When Pd4In3 (space group R-3) is calculated with r2SCAN, the bulk modulus is 126 GPa.
We ran r2SCAN+rVV10 on Ba2MgAl2Sb4 (space group C2/m, monoclinic) and found that its bulk modulus is 39 GPa.
We ran r2SCAN+rVV10 on C14H12CuN8S2 (space group C2/c, monoclinic) and found that its bulk modulus is 17 GPa.
When Ta6Mo5Mn (space group Immm) is calculated with r2SCAN, the bulk modulus is 196 GPa.
We ran r2SCAN on SrAu4Al8Si (space group P4mm, tetragonal) and found that its bulk modulus is 103 GPa.
When Hf2W2CN2 (space group Imm2, orthorhombic) is calculated with PBEsol, the bulk modulus is 298 GPa.
When ScGaO3 (space group C2/m) is calculated with PBEsol, the bulk modulus is 153 GPa.
When ScZr4In (space group Cmmm, orthorhombic) is calculated with r2SCAN, the bulk modulus is 82 GPa.
We ran r2SCAN on RhIrSn4 (space group P4/mmm, tetragonal) and found that its bulk modulus is 122 GPa.
We ran r2SCAN+rVV10 on C10H10Na2O8S2 (space group P21/c) and found that its bulk modulus is 12 GPa.
When Au3Hg2In3Te8 (space group P-4, tetragonal) is calculated with SevenNet-l3i5 (machine-learned potential), the bulk modulus is 39 GPa.
We ran r2SCAN+U on CaVO2 (space group I41/amd, tetragonal) and found that its bulk modulus is 146 GPa.